[r2SCAN] titanium vanadium sulfide Ti₄VS₅ (P6̄m2): total magnetic moment = 0.00 μB/formula unit
[r2SCAN] RbKSiO₃ (C2/m): total magnetic moment = 0.00 μB/formula unit
[r2SCAN] 1T-VCl₂ (remark: in its own antiferromagnetic order): total magnetic moment = 0.00 μB/formula unit
[LDA] Ru-Co-Ni compound Ru₂Co₅Ni (I4/mmm) (remark: another spin order may be lower): total magnetic moment = 4.73 μB/formula unit
[r2SCAN] strontium zinc rhenium oxide Sr₂ZnReO₆ (I4/m): total magnetic moment = 1.0 μB/formula unit
[r²SCAN+SOC] Sc-Co-Zr compound ScCo₂Zr (Fm3̄m): total magnetic moment = 1.20 μB/formula unit
[r2SCAN] HfMoO₄(TeO₃) (P3m1): total magnetic moment = 0.00 μB/formula unit
[r2SCAN] K2BaSb2O7 (I4/mmm): total magnetic moment = 0.00 μB/formula unit